r2SCAN gives CaPdPt3B (space group P6/mmm) a bare plasma frequency ωpl of 4.32 eV, an RMS Fermi velocity of 5.29 ×10⁵ m/s, a ρ0 × λ of 15.3 ×10⁻¹⁶ Ω m², a plasma frequency along the direction where it is lowest of 4.31 eV, a maximum plasma frequency of 4.35 eV and a ρλ product along the best axis of 15.2 ×10⁻¹⁶ Ω m².
r²SCAN+rVV10 predicts that CoTiSe₄ (space group No. 10) has a magnitude of the Ti quadrupole coupling constant of 19.5 MHz and a Ti NQR frequency ν_NQR (highest line) of 4.18 MHz.
HSE06 predicts that Ga₃NPSb (space group No. 156) (at 6 GPa) (remark: without LO-TO splitting) has a highest phonon wavenumber at q = 0 (without LO–TO splitting) of 615 cm^-1.
r²SCAN+rVV10 and r²SCAN predicts that Sr₃P₄ (space group No. 43) has a Fröhlich coupling constant α for electrons of 1.07, an electron polaron binding energy of 30 meV, a polaron mass for electrons of 0.95 mₑ and a ⟨ħω_LO⟩ of 27 meV.